Calculated properties

At the r²SCAN level, MgBeCd4Se2Te4 (space group C2) (+2% uniaxial strain along [010]) shows an energy difference ΔE with respect to the unstrained lattice of 1.086 meV per atom and a σ (uniaxial, tension positive) of 0.591 GPa. At the r²SCAN level, CaFeBN (space group P4/nmm) shows a saturation magnetization of 0.48 T and a spin polarization at the Fermi level of -64 %. At the r²SCAN level, yttrium bismuth mercury oxide (YBiHgO4) (space group C2/m) shows a Hg 5d electron count per atom (filled states) of 9.7, an occupied Hg 5d band center relative to the valence band maximum of -6.76 eV, an O 2p electron count per atom (filled states) of 5.0 and an occupied O 2p band center relative to the valence band maximum of -2.56 eV. According to r²SCAN, Ag2AuAl intermetallic (space group P4/nmm) has a bulk modulus of 113 GPa. According to HSE06 with spin–orbit coupling, Zr2NiRuBi2 intermetallic (space group I-42d) has an undoped electrical conductivity over relaxation time at 600 K of 0.0081 ×10¹⁸ per Ω m s and an undoped electrical conductivity over relaxation time at 900 K of 0.14 ×10¹⁸ per Ω m s. According to PBEsol+DMFT, magnesium vanadium oxide (MgV2O5) (space group Cmcm) (at a pressure of 9 GPa) has a largest screened d-shell local moment in the paramagnetic phase of 1.006 μ_B and a largest instantaneous d-electron local moment of 1.591 μ_B. At the r²SCAN level, cesium tin bismuth iodide (CsSnBiI6) (space group P-31c) shows an electron band mass of 0.66 m₀. According to r²SCAN, Ca2Ir2Si2B (space group C2/m) has an unscreened intraband plasma energy of 3.25 eV, a minimum Drude plasma frequency over polarization directions of 2.00 eV, a lowest plasmon energy ħω_pl of 17.12 eV, an αs (opaque sample) of 54 %, a luminous transmittance of a 10 nm thick film of 37 % and a hyperbolic bandwidth of 0.00 eV. At the r²SCAN+rVV10 level, Hf–Al–La–Ti–O glass (17.2 at.% Hf, 8.9 at.% Al, 5.7 at.% La, 3.9 at.% Ti and 64.2 at.% O) (remark: a learned potential made the glass; this method failed its lab check; its conductivities tend to be low) shows an Allen-Feldman thermal conductivity at room temperature of 0.786 W/mK and a 300 K thermal diffusivity of 0.328 mm²/s. At the HSE06 level, a random alloy of ZnVRhO4 (space group I41/amd) shows a calculated energy gap of 2.74 eV. At the r²SCAN+rVV10 level, a Ti3SiC2(0001) (P63/mmc)/Ti3AlC2(0001) (P63/mmc) junction shows an ideal work of separation of 6.40 J/m2, a shortest nearest-neighbor distance across the interface of 2.69 Å and a work function of Ti3SiC2 minus that of Ti3AlC2 of 0.781 eV. At the r²SCAN level, scandium platinum nitride (Sc3PtN) (space group Pm-3m) shows a wavelength of the reflectance dip of 670 nm and a reflectivity at the dip of 29 %. According to r²SCAN, calcium niobium nickel arsenide (Ca2NbNi3As4) (space group P-4m2) has an As 4p electron count per atom (filled states) of 3.9 and an occupied As 4p band center relative to the Fermi level of -4.18 eV. According to r²SCAN+rVV10, a Ca4P2O(001) (I4/mmm)/MgB4(101) (Pnma) junction has an ideal work of separation of 2.01 J/m2, a shortest nearest-neighbor distance across the interface of 2.08 Å and an interface dipole barrier of -0.80 eV. At the r²SCAN with spin–orbit coupling level, electrons in Te2SeO7 (space group Pmn21) shows a Seebeck coefficient (1e+18 cm⁻³ doping, 300 K) of -654 μV/K, a Seebeck coefficient (1e+19 cm⁻³ doping, 300 K) of -457 μV/K, a Seebeck coefficient (1e+20 cm⁻³ doping, 300 K) of -265 μV/K and a Seebeck coefficient (1e+21 cm⁻³ doping, 300 K) of -102 μV/K. According to r²SCAN, K2Ir(IO3)6 (space group R-3) has an n-type DOS effective mass of 19 m₀, a NC (300 K) of 2e+21 cm^-3, a splitting between the lowest CB and the next like-spin CB of 1.75 eV, a hole effective mass mp* of 15 m₀, a mdh* of 13 m₀ and an effective density of states for holes at room temperature of 1.2e+21 cm^-3. At the r²SCAN level, Fe2Pd8Bi (space group C2/m) shows a main component Vzz of the EFG tensor at Fe of -1.58 ×10²¹ V/m², a quadrupole asymmetry parameter for iron of 0.16, a main component Vzz of the EFG tensor at Bi of -22.7 ×10²¹ V/m², a quadrupole asymmetry parameter for bismuth of 0.19, a Bi NQCC (absolute value) of 232 MHz and a highest ν_NQR(Bi) of 38.5 MHz. At the r²SCAN level, the (001) surface of Y2Sc4Al3C3 (space group C2/c) (ending in 3 Al over Y) shows a WF of 4.61 eV. According to r²SCAN, an interstitial boron atom in ordered Sn0.125Ge0.875 (space group P-43m) (remark: with the framework broken) has a binding energy for single-B insertion of -3.20 eV. According to r²SCAN, aluminum chromium sulfide (AlCrS3) (space group Pnma) (temperature: 300 K) has a lattice heat conductivity of 23 W/mK, a κL (isotopically pure) of 23 W/mK, a lattice thermal conductivity at a crystallite size of 100 nm of 11 W/mK, a thermal diffusivity α (lattice only) of 14 mm²/s, an isochoric volumetric heat capacity of 1.71 MJ/(m³ K) and a heat-capacity-weighted anharmonic phonon linewidth as a percentage of frequency of 0.45. According to isotropic Eliashberg theory in r²SCAN, Y2CuS (space group Cmcm) has an isotropic Eliashberg Tc of 0.0 K. According to r²SCAN+rVV10 with HSE06 band edges, RuAl2(001) (Fddd)/AlF3(0001) (R-3c) has a valence band offset ΔEv (positive if lower in AlF3) of 7.35 eV and a conduction band offset ΔEc (positive if lower in AlF3) of -2.80 eV. According to r²SCAN+rVV10, Fm-3m Al(110) on R-3m NaHoS2(10-14), fit 2 (remark: this method failed a lab check: work of separation) has an ideal work of separation of 0.703 J/m2. At the PET-OMAD-S+D3(BJ) (machine-learned potential) level, RbBaSbCl6 (space group P312) (remark: doubtful: it relaxed to a cell whose proportions differ from the given one's by over 8%) shows a volume per atom of 33.7 Å^3/atom. According to r²SCAN, Ba4Ag intermetallic (space group I4/m) has a formation energy per atom of -0.09 eV atom⁻¹. According to HSE06, CaCo2SiP (space group I4mm) (remark: without LO-TO splitting) has a highest phonon wavenumber at q = 0 (without LO–TO splitting) of 411 cm⁻¹. At the HSE06 level, the (010) facet of calcium manganese bismuth oxide (Ca2MnBiO6) (space group C2/m) (slab thickness = 5.6 Å) (remark: not the ground state) shows a calculated energy gap of 1.90 eV. According to r²SCAN, TiOCl (space group Pmmn) has an elastic stiffness coefficient c33 of 17.5 GPa, an elastic stiffness coefficient c44 of 6.3 GPa and an elastic stiffness coefficient c66 of 48.4 GPa. At the r²SCAN level, W5NiIr4 intermetallic (space group P4/mmm) shows a formation energy per atom of -0.20 eV atom⁻¹. According to r²SCAN+rVV10, C9H9NO4 (space group P-1) has an electron effective mass along a direction 15° from [011] of 27 m₀ and a me* at 27° from the (100) plane normal of 47 m₀. At the r²SCAN shifted to the HSE06 gap level, Sc(SO4)(OH) (space group C2/c) shows a zero-frequency electronic refractive index of 1.65, an electronic part of the relative permittivity (εel) of 2.73, a RI at 589 nm of 1.67, a zero-frequency electronic birefringence Δn(0) of 0.046, an optical birefringence at 589 nm of 0.050 and an Abbe value of 57. According to TM, titanium iridium germanide (Ti2IrGe2) (space group C2/m) has a density of states within about 0.2 eV of the Fermi energy of 0.603 states/eV per atom.